r2SCAN gives Sc2InP [R-3m, No. 166] an energy above hull (E_hull) of 61 meV per atom, a cohesive energy (E_coh) of 4.52 eV per atom, a DOS(E_F) of 0.49 per eV per atom, a Sommerfeld parameter γ from the bare DOS at E_F of 4.64 mJ/(mol K²) and a mass density of 4.46 g/cm^3.
In the lab, SrPt4Ge12 (Im-3) shows a Sommerfeld coefficient of 41 mJ/(mol K²) (filled skutterudite, specific heat). r2SCAN predicts that filled skutterudite SrPt4Ge12 has an energy above hull (E_hull) of 21 meV per atom, a cohesive energy (E_coh) of 4.53 eV per atom, a DOS(E_F) of 0.49 per eV per atom, a Sommerfeld parameter γ from the bare DOS at E_F of 19.4 mJ/(mol K²), a mass density of 8.83 g/cm^3 and a formation energy per atom including spin-orbit coupling of -0.347 eV per atom.
r2SCAN predicts that Tc2MnBe16 [R3m, No. 160] has an energy above hull (E_hull) of 56 meV per atom, a cohesive energy (E_coh) of 4.18 eV per atom, a DOS(E_F) of 0.23 per eV per atom, a Sommerfeld parameter γ from the bare DOS at E_F of 10.3 mJ/(mol K²) and a mass density of 4.02 g/cm^3.
r2SCAN gives AuGeAs2 [I-42d, No. 122] an energy above hull (E_hull) of 129 meV per atom, a cohesive energy (E_coh) of 3.23 eV per atom, a DOS(E_F) of 0.40 per eV per atom, a Sommerfeld parameter γ from the bare DOS at E_F of 3.80 mJ/(mol K²), a mass density of 7.34 g/cm^3 and a formation energy per atom including spin-orbit coupling of 0.023 eV per atom.
r2SCAN predicts that Ag2AuZn2 [Immm] has an energy above hull (E_hull) of 80 meV per atom, a cohesive energy (E_coh) of 2.47 eV per atom, a DOS(E_F) of 0.25 per eV per atom, a Sommerfeld parameter γ from the bare DOS at E_F of 3.00 mJ/(mol K²), a mass density of 10.86 g/cm^3 and a formation energy per atom including spin-orbit coupling of -0.050 eV per atom.
r2SCAN predicts that Mg4AgZn [I422, No. 97] has an energy above hull (E_hull) of 22 meV per atom, a cohesive energy (E_coh) of 1.97 eV per atom, a DOS(E_F) of 0.31 per eV per atom, a Sommerfeld parameter γ from the bare DOS at E_F of 4.32 mJ/(mol K²) and a mass density of 3.76 g/cm^3.
r2SCAN gives Pt3As2 [Ibam, No. 72] an energy above hull (E_hull) of 59 meV per atom, a cohesive energy (E_coh) of 4.86 eV per atom, a DOS(E_F) of 0.26 per eV per atom, a Sommerfeld parameter γ from the bare DOS at E_F of 3.10 mJ/(mol K²), a mass density of 14.46 g/cm^3 and a formation energy per atom including spin-orbit coupling of -0.271 eV per atom.
r2SCAN gives Sr2MnPt4Ge3 [P-4m2, No. 115] an energy above hull (E_hull) of 42 meV per atom, a cohesive energy (E_coh) of 4.96 eV per atom, a DOS(E_F) of 0.42 per eV per atom, a Sommerfeld parameter γ from the bare DOS at E_F of 9.9 mJ/(mol K²), a mass density of 10.34 g/cm^3 and a formation energy per atom including spin-orbit coupling of -0.815 eV per atom.
r2SCAN+rVV10 gives Ba3Pd6Sb2As [P-3m1, No. 164] an energy above hull (E_hull) of 79 meV per atom, a cohesive energy (E_coh) of 4.27 eV per atom, a DOS(E_F) of 0.51 per eV per atom, a Sommerfeld parameter γ from the bare DOS at E_F of 14.5 mJ/(mol K²), a mass density of 7.37 g/cm^3 and a formation energy per atom including spin-orbit coupling of -0.769 eV per atom.
r2SCAN gives La4Rh2Pd5 [P2/m] an energy above hull (E_hull) of 42 meV per atom, a cohesive energy (E_coh) of 5.08 eV per atom, a DOS(E_F) of 0.34 per eV per atom, a Sommerfeld parameter γ from the bare DOS at E_F of 8.8 mJ/(mol K²) and a mass density of 8.91 g/cm^3.
r2SCAN+rVV10 gives Sr5LaSe6 [C2/m, No. 12] an energy above hull (E_hull) of 30 meV per atom, a cohesive energy (E_coh) of 4.85 eV per atom, a DOS(E_F) of 0.23 per eV per atom, a Sommerfeld parameter γ from the bare DOS at E_F of 6.5 mJ/(mol K²) and a mass density of 4.88 g/cm^3.
r2SCAN gives Sc2TiPt9 [P4/mmm] an energy above hull (E_hull) of 0.0 meV per atom, a cohesive energy (E_coh) of 6.39 eV per atom, a DOS(E_F) of 0.55 per eV per atom, a Sommerfeld parameter γ from the bare DOS at E_F of 15.5 mJ/(mol K²), a mass density of 16.9 g/cm^3 and a formation energy per atom including spin-orbit coupling of -1.042 eV per atom.
r2SCAN predicts that W3Cr2 [P4/mmm, No. 123] has an energy above hull (E_hull) of 143 meV per atom, a cohesive energy (E_coh) of 6.03 eV per atom, a DOS(E_F) of 0.45 per eV per atom, a Sommerfeld parameter γ from the bare DOS at E_F of 5.30 mJ/(mol K²), a mass density of 15.39 g/cm^3 and a formation energy per atom including spin-orbit coupling of 0.151 eV per atom.
r2SCAN+rVV10 gives AgMnIn2Se4 [Fmm2, No. 42] an energy above hull (E_hull) of 113 meV per atom, a cohesive energy (E_coh) of 3.39 eV per atom, a DOS(E_F) of 0.19 per eV per atom, a Sommerfeld parameter γ from the bare DOS at E_F of 3.52 mJ/(mol K²) and a mass density of 5.38 g/cm^3.
r2SCAN predicts that Ca5Mg3 [Cmmm, No. 65] has an energy above hull (E_hull) of 48 meV per atom, a cohesive energy (E_coh) of 1.97 eV per atom, a DOS(E_F) of 0.92 per eV per atom, a Sommerfeld parameter γ from the bare DOS at E_F of 17.36 mJ/(mol K²) and a mass density of 1.66 g/cm^3.
r2SCAN gives Ca2Pt4Al3Ge [P-4m2, No. 115] an energy above hull (E_hull) of 43 meV per atom, a cohesive energy (E_coh) of 5.18 eV per atom, a DOS(E_F) of 0.51 per eV per atom, a Sommerfeld parameter γ from the bare DOS at E_F of 12.1 mJ/(mol K²), a mass density of 9.03 g/cm^3 and a formation energy per atom including spin-orbit coupling of -1.008 eV per atom.
r2SCAN predicts that CuPd2Se4 [Fd-3m] has an energy above hull (E_hull) of 3 meV per atom, a cohesive energy (E_coh) of 3.48 eV per atom, a DOS(E_F) of 0.51 per eV per atom, a Sommerfeld parameter γ from the bare DOS at E_F of 8.33 mJ/(mol K²) and a mass density of 6.87 g/cm^3.
r2SCAN predicts that Ti6IrBi [Pm-3, No. 200] has an energy above hull (E_hull) of 28 meV per atom, a cohesive energy (E_coh) of 5.06 eV per atom, a DOS(E_F) of 1.05 per eV per atom, a Sommerfeld parameter γ from the bare DOS at E_F of 19.84 mJ/(mol K²), a mass density of 8.44 g/cm^3 and a formation energy per atom including spin-orbit coupling of -0.363 eV per atom.
In the lab, CuAsS (lautite, Pna21) shows a density of 4.818 g/cm³ (calculated from X-ray cell). r2SCAN+rVV10 predicts that CuAsS [R-3m, No. 166] has an energy above hull (E_hull) of 93 meV per atom, a cohesive energy (E_coh) of 3.57 eV per atom, a DOS(E_F) of 0.66 per eV per atom, a Sommerfeld parameter γ from the bare DOS at E_F of 4.68 mJ/(mol K²) and a mass density of 5.07 g/cm^3.
r2SCAN gives MgPt6Ge [P4/mmm, No. 123] an energy above hull (E_hull) of 36 meV per atom, a cohesive energy (E_coh) of 5.41 eV per atom, a DOS(E_F) of 0.64 per eV per atom, a Sommerfeld parameter γ from the bare DOS at E_F of 12.08 mJ/(mol K²), a mass density of 17.38 g/cm^3 and a formation energy per atom including spin-orbit coupling of -0.418 eV per atom.
r2SCAN gives Zr3Cr2Ga6 [Pmmn, No. 59] an energy above hull (E_hull) of 27 meV per atom, a cohesive energy (E_coh) of 4.23 eV per atom, a DOS(E_F) of 0.51 per eV per atom, a Sommerfeld parameter γ from the bare DOS at E_F of 13.1 mJ/(mol K²) and a mass density of 7.02 g/cm^3.
r2SCAN+rVV10 predicts that CuAuIn2Se4 [I-42m] has an energy above hull (E_hull) of 55 meV per atom, a cohesive energy (E_coh) of 3.44 eV per atom, a DOS(E_F) of 0.007 per eV per atom, a Sommerfeld parameter γ from the bare DOS at E_F of 0.136 mJ/(mol K²), a mass density of 6.54 g/cm^3 and a formation energy per atom including spin-orbit coupling of -0.431 eV per atom.
r2SCAN predicts that La3Rh2Ga4 [C2/m] has an energy above hull (E_hull) of 72 meV per atom, a cohesive energy (E_coh) of 4.57 eV per atom, a DOS(E_F) of 0.72 per eV per atom, a Sommerfeld parameter γ from the bare DOS at E_F of 15.21 mJ/(mol K²) and a mass density of 7.43 g/cm^3.
In experiments on Mn2GeS4 (olivine, Pnma), the density is 3.56 g/cm³ (pycnometry). r2SCAN predicts that Mn2GeS4 [Fd-3m, No. 227] has an energy above hull (E_hull) of 74 meV per atom, a cohesive energy (E_coh) of 3.90 eV per atom, a DOS(E_F) of 0.06 per eV per atom, a Sommerfeld parameter γ from the bare DOS at E_F of 1.05 mJ/(mol K²) and a mass density of 3.80 g/cm^3.